DFT results

| compound | symmetry | theory | cell volume per atom [Å³ per atom] |
|---|---|---|---|
| CoIr<sub>2</sub> | P6<sub>3</sub>/mmc, hexagonal | DFT-r2SCAN | 13 |